{"formula": "HfNI/ZrNCl van der Waals heterostructure", "xc": "r²SCAN+rVV10 with HSE06 band edges", "remark": "this method failed a lab check: barrier for holes", "valence band offset ΔE_v (positive if lower in HfNI) [eV]": -2.22}
{"formula": "SnSe2 on BiI3", "xc": "r²SCAN+rVV10 with HSE06 band edges", "remark": "this method failed a lab check: barrier for holes", "valence band offset ΔE_v (positive if lower in SnSe2) [eV]": -0.313}
{"formula": "GeS on ZrSe3", "xc": "r²SCAN+rVV10 with HSE06 band edges", "remark": "this method failed a lab check: barrier for holes", "valence band offset ΔE_v (positive if lower in GeS) [eV]": -0.310}
{"formula": "PbI2/PtSe2 van der Waals heterostructure", "xc": "r²SCAN+rVV10 with HSE06 band edges", "remark": "this method failed a lab check: barrier for holes", "valence band offset ΔE_v (positive if lower in PbI2) [eV]": 0.972}
{"formula": "HfSe2/HfS2 van der Waals heterostructure", "xc": "r²SCAN+rVV10 with HSE06 band edges", "remark": "this method failed a lab check: barrier for holes", "valence band offset ΔE_v (positive if lower in HfSe2) [eV]": -0.997}
{"formula": "CH/GaGeTe van der Waals heterostructure", "xc": "r²SCAN+rVV10 with HSE06 band edges", "remark": "this method failed a lab check: barrier for holes", "valence band offset ΔE_v (positive if lower in CH) [eV]": 0.0976}
{"formula": "SiH/PdSe2 van der Waals heterostructure", "xc": "r²SCAN+rVV10 with HSE06 band edges", "remark": "this method failed a lab check: barrier for holes", "valence band offset ΔE_v (positive if lower in SiH) [eV]": -0.408}
{"formula": "BN/ZrSSe van der Waals heterostructure", "xc": "r²SCAN+rVV10 with HSE06 band edges", "remark": "this method failed a lab check: barrier for holes", "valence band offset ΔE_v (positive if lower in BN) [eV]": 0.371}
{"formula": "In2Se3-tet/MoS2 van der Waals heterostructure", "xc": "r²SCAN+rVV10 with HSE06 band edges", "remark": "this method failed a lab check: barrier for holes", "valence band offset ΔE_v (positive if lower in In2Se3-tet) [eV]": -0.741}
{"formula": "MoSeS/PdSe2 van der Waals heterostructure", "xc": "r²SCAN+rVV10 with HSE06 band edges", "remark": "this method failed a lab check: barrier for holes", "valence band offset ΔE_v (positive if lower in MoSeS) [eV]": 0.290}
{"formula": "GaS/ZrNI van der Waals heterostructure", "xc": "r²SCAN+rVV10 with HSE06 band edges", "remark": "this method failed a lab check: barrier for holes", "valence band offset ΔE_v (positive if lower in GaS) [eV]": 1.445}
{"formula": "GaS/SnS van der Waals heterostructure", "xc": "r²SCAN+rVV10 with HSE06 band edges", "remark": "this method failed a lab check: barrier for holes", "valence band offset ΔE_v (positive if lower in GaS) [eV]": 1.736}